Within r2SCAN, PdAu$_4$Zn (C2/m, no. 12) is found to have a quadrupole coupling size (Zn) of 1.23 MHz and a highest NQR line (Zn) of 0.339 MHz.
Within r²SCAN+rVV10, BaSrPbBr$_6$ (P$\bar{3}$1c, no. 163) is found to have a quadrupole coupling size (Sr) of 5.88 MHz, a highest NQR line (Sr) of 0.980 MHz, a field gradient Vzz (Pb) of 2.13 ×10²¹ V/m², a field gradient's asymmetry (Pb) of 0.00, a field gradient Vzz (Br) of -10.0 ×10²¹ V/m² and a field gradient's asymmetry (Br) of 1.
Within r2SCAN, HfZrRh (I4mm) is found to have a quadrupole coupling size (Zr) of 11.4 MHz, a highest NQR line (Zr) of 3.42 MHz, a field gradient Vzz (Rh) of -1.96 ×10²¹ V/m² and a field gradient's asymmetry (Rh) of 0.00.
Cs$_3$K$_3$CdCl$_8$ (R$\bar{3}$m, no. 166) was studied in r²SCAN+rVV10, where its quadrupole coupling size (K) equals 2.19 MHz, its highest NQR line (K) equals 1.12 MHz, its field gradient Vzz (Cd) equals 0.81 ×10²¹ V/m² and its field gradient's asymmetry (Cd) equals 0.00.